Simulation summary

r2SCAN predicts that Cs3Mg(PH2)2(PO4) (P-1, #2) has a formation energy of -1.46 eV per atom.
r2SCAN gives Sr2PdH6 (Fm-3m) (no spin) a formation energy of -0.47 eV per atom.